| Formula | Symmetry | System | Theory | Remark | Result |
|---|---|---|---|---|---|
| ZrO2 | Pca21 | Ge on Zr's site | r²SCAN with HSE06 band edges | - | E_ZPL (hole capture, initial charge -2) 3.55 eV; relaxation energy for hole capture in charge state -2 1.21 eV; average phonon energy ⟨ħω⟩ for hole trapping at a defect of charge -2 59 meV; Huang–Rhys factor S (lower bound, hole capture, q = -2) 20.5; classical activation barrier to radiationless hole capture at a centre of charge -2 1.13 eV; emission maximum assuming radiative hole capture by a center of charge -2 2.34 eV |
| Nb2Ir2GaSb | #122 | vacant niobium site | r²SCAN with HSE06 band edges | - | E_ZPL (hole capture, initial charge 0) 0.58 eV; relaxation energy for hole capture in charge state 0 0.14 eV; average phonon energy ⟨ħω⟩ for hole trapping at a defect of charge 0 18 meV; Huang–Rhys factor S (lower bound, hole capture, q = 0) 8.0; classical activation barrier to radiationless hole capture at a centre of charge 0 0.33 eV; emission maximum assuming radiative hole capture by a center of charge 0 0.43 eV |
| Nd(SO4)(OH) | #14 | oxygen self-interstitial | r²SCAN with HSE06 band edges | - | 0–0 transition energy for electron capture starting from charge state -1 3.87 eV |
| Ca2SnO4 | #55 | vacant calcium site | r²SCAN with HSE06 band edges | further charges may be stable | 0–0 transition energy for electron capture starting from charge state -1 2.85 eV; reorganization energy for electron capture by the q = -1 defect 1.15 eV; mean phonon energy Eph for capture of an electron by the -1 charge state 52 meV; lower-bound estimate of the Huang–Rhys parameter S for electron trapping in charge state -1 22.1; classical CC-diagram barrier to nonradiative electron trapping by a defect of charge -1 0.63 eV; peak photon energy emitted if electron capture by the -1 charge state is radiative 1.71 eV |
| cubic CsK2Sb | - | oxygen replacing antimony | r²SCAN+rVV10 with HSE06 band edges | - | E_ZPL (hole capture, initial charge 0) 0.91 eV; relaxation energy for hole capture in charge state 0 0.34 eV; average phonon energy ⟨ħω⟩ for hole trapping at a defect of charge 0 24 meV; Huang–Rhys factor S (lower bound, hole capture, q = 0) 14.1; classical activation barrier to radiationless hole capture at a centre of charge 0 0.23 eV; emission maximum assuming radiative hole capture by a center of charge 0 0.56 eV |
| BaGeF6 | #166 | chromium replacing germanium | r²SCAN with HSE06 band edges | Its formation energy is below zero at every Fermi level, so either the crystal takes up this defect in bulk, or a competing phase that would limit it isn't listed | 0–0 transition energy for electron capture starting from charge state 0 4.43 eV; reorganization energy for electron capture by the q = 0 defect 1.44 eV; mean phonon energy Eph for capture of an electron by the 0 charge state 65 meV; lower-bound estimate of the Huang–Rhys parameter S for electron trapping in charge state 0 22.0; classical CC-diagram barrier to nonradiative electron trapping by a defect of charge 0 1.55 eV; peak photon energy emitted if electron capture by the 0 charge state is radiative 2.99 eV |
| stannite Cu2MgSnS4 | - | antimony replacing tin | r²SCAN with HSE06 band edges | - | E_ZPL (hole capture, initial charge 0) 0.79 eV; relaxation energy for hole capture in charge state 0 0.17 eV; average phonon energy ⟨ħω⟩ for hole trapping at a defect of charge 0 32 meV; Huang–Rhys factor S (lower bound, hole capture, q = 0) 5.1; classical activation barrier to radiationless hole capture at a centre of charge 0 0.58 eV; emission maximum assuming radiative hole capture by a center of charge 0 0.62 eV |
| AgAlP2S6 | #43 | hydrogen interstitial | r²SCAN with HSE06 band edges | - | 0–0 transition energy for electron capture starting from charge state 0 1.83 eV; reorganization energy for electron capture by the q = 0 defect 0.94 eV; mean phonon energy Eph for capture of an electron by the 0 charge state 41 meV; classical CC-diagram barrier to nonradiative electron trapping by a defect of charge 0 0.21 eV; peak photon energy emitted if electron capture by the 0 charge state is radiative 0.89 eV; PL band width W(300 K) for electron capture by the 0 state 0.57 eV |
| Zn3(AsO4)2 | #14 | cobalt replacing zinc, on the 2a site, fractional coordinates 0, 0, 0 | r²SCAN with HSE06 band edges | further charges may be stable | 0–0 transition energy for electron capture starting from charge state +1 2.73 eV; reorganization energy for electron capture by the q = +1 defect 0.83 eV; mean phonon energy Eph for capture of an electron by the +1 charge state 73 meV; lower-bound estimate of the Huang–Rhys parameter S for electron trapping in charge state +1 11.4; peak photon energy emitted if electron capture by the +1 charge state is radiative 1.90 eV |
| Nd(IO3)3 | #14 | sulfur replacing oxygen, at (0.33, 0.59, 0.88) on a 4e lattice site | r²SCAN with HSE06 band edges | further charges may be stable | 0–0 transition energy for electron capture starting from charge state +4 3.24 eV; reorganization energy for electron capture by the q = +4 defect 0.66 eV; mean phonon energy Eph for capture of an electron by the +4 charge state 50 meV; PL band width W(300 K) for electron capture by the +4 state 0.49 eV |
| Ti2O(PO4)2 | P-1 | Nd on Ti's site, site 2i at 0.28 0.77 0.15 | r²SCAN with HSE06 band edges | further charges may be stable | 0–0 transition energy for electron capture starting from charge state 0 3.24 eV; reorganization energy for electron capture by the q = 0 defect 1.36 eV; mean phonon energy Eph for capture of an electron by the 0 charge state 84 meV; lower-bound estimate of the Huang–Rhys parameter S for electron trapping in charge state 0 16.2; classical CC-diagram barrier to nonradiative electron trapping by a defect of charge 0 0.65 eV; peak photon energy emitted if electron capture by the 0 charge state is radiative 1.88 eV |
| Er2Ge2O7 | P41212 | Ge on Er's site | r²SCAN with HSE06 band edges | further charges may be stable | E_ZPL (hole capture, initial charge -1) 3.36 eV; relaxation energy for hole capture in charge state -1 1.20 eV; average phonon energy ⟨ħω⟩ for hole trapping at a defect of charge -1 57 meV; Huang–Rhys factor S (lower bound, hole capture, q = -1) 21.3; classical activation barrier to radiationless hole capture at a centre of charge -1 0.97 eV; emission maximum assuming radiative hole capture by a center of charge -1 2.16 eV |
| ordered Ba0.25Sr0.75O | #65 | oxygen self-interstitial | r²SCAN with HSE06 band edges | further charges may be stable | E_ZPL (hole capture, initial charge -2) 2.37 eV; relaxation energy for hole capture in charge state -2 1.24 eV; average phonon energy ⟨ħω⟩ for hole trapping at a defect of charge -2 33 meV; Huang–Rhys factor S (lower bound, hole capture, q = -2) 37.2; classical activation barrier to radiationless hole capture at a centre of charge -2 0.25 eV; emission maximum assuming radiative hole capture by a center of charge -2 1.12 eV |
| Zn2Sn2AsP3 | #5 | vacant tin site | r²SCAN with HSE06 band edges | further charges may be stable | 0–0 transition energy for electron capture starting from charge state +2 1.23 eV; reorganization energy for electron capture by the q = +2 defect 0.50 eV; peak photon energy emitted if electron capture by the +2 charge state is radiative 0.72 eV; PL band width W(300 K) for electron capture by the +2 state 0.39 eV |
| ZrGe2O6 | #15 | aluminum replacing zirconium | r²SCAN with HSE06 band edges | - | 0–0 transition energy for electron capture starting from charge state 0 4.44 eV; reorganization energy for electron capture by the q = 0 defect 1.40 eV; mean phonon energy Eph for capture of an electron by the 0 charge state 63 meV; lower-bound estimate of the Huang–Rhys parameter S for electron trapping in charge state 0 22.2; classical CC-diagram barrier to nonradiative electron trapping by a defect of charge 0 1.65 eV; peak photon energy emitted if electron capture by the 0 charge state is radiative 3.04 eV |
| Li3P7 | P212121 | O on P's site, site 4a at 0.03 0.93 0.23 | r²SCAN with HSE06 band edges | - | 0–0 transition energy for electron capture starting from charge state 0 1.54 eV; reorganization energy for electron capture by the q = 0 defect 0.55 eV; mean phonon energy Eph for capture of an electron by the 0 charge state 30 meV; lower-bound estimate of the Huang–Rhys parameter S for electron trapping in charge state 0 18.5; classical CC-diagram barrier to nonradiative electron trapping by a defect of charge 0 0.45 eV; peak photon energy emitted if electron capture by the 0 charge state is radiative 0.99 eV |